monoclinic strontium gallium arsenide (SrGa$_{2}$As$_{2}$) (space group P2$_{1}$/c); HSE06, on the structure from r2SCAN+rVV10, of the electrons alone, at long wavelengths; birefringence in HSE06 0.421; refractive index in HSE06 3.334